Simulation summary

GGA-PBEsol gives Zn2SSe [R3m] a volume of the conventional unit cell (hexagonal axes) of 248.4 Å³, a number of formula units Z of 3 and a volume per atom of 20.70 Å³. vdW-DF3-opt2 predicts that kesterite-type Cu2MgSnS4 has a cell volume V of 330.9 Å³ and a number of formula units Z of 2. GGA-PBEsol gives HgMgS2 [#156] a unit cell volume of 96.00 Å³ and a number of formula units Z of 1. r²SCAN+D4+SOC gives Cd5Cu [Pmmm] a volume of the unit cell of 115.7 Å³ and a number of atoms in the cell of 6. r2SCAN meta-GGA gives Li2ScHfN3 [#10] a cell volume (Z = 4) of 288.7 Å³. r²SCAN+SOC gives Au4In2SnBi3Sb2 [I-42m] a unit cell volume of 640.6 Å³ and a number of atoms in the cell of 24. GGA-PBEsol predicts that Y2TeSeF2 [#12] has a unit cell volume of 530.7 Å³ and a number of atoms in the cell of 24. r²SCAN+U+rVV10 gives NaCd2MnBr8 [#10] a volume of the unit cell (Z = 1) of 338.9 Å³ and a volume per atom of 28.24 Å³. SevenNet-l3i5 (machine-learned potential) predicts that LaPb2TaO6 [#38] has a unit cell volume of 373.1 Å³ and a number of formula units Z of 2. r2SCAN meta-GGA gives Nb2C [P-3m1] a cell volume V of 42.36 Å³ and a number of formula units Z of 1. MACE-MPA-0 (machine-learned potential) predicts that InAl3N2As2 [#8] (remark: doubtful: it relaxed to a cell whose proportions differ from the given one's by over 8%) has a volume of the conventional unit cell of 273.9 Å³ and a number of atoms in the cell of 16. r²SCAN+rVV10 predicts that SrLa2SnO6 [#146] has a unit cell volume (hexagonal axes, Z = 3) of 464.9 Å³. SevenNet-0 (machine-learned potential) gives Pb2Mg3S4Se [R3m] a unit cell volume (hexagonal axes) of 843.2 Å³ and a number of atoms in the cell of 30. GGA-PBE predicts that CsCl-type RuAl has a unit cell volume (Z = 1) of 27.14 Å³ and a volume per atom of 13.57 Å³. SevenNet-l3i5 (machine-learned potential) gives ZrNbN2 [P-6m2] a unit cell volume (Z = 1) of 46.06 Å³. GGA-PBEsol gives Hf4TiVN4 [#8] a cell volume (Z = 2) of 251.0 Å³.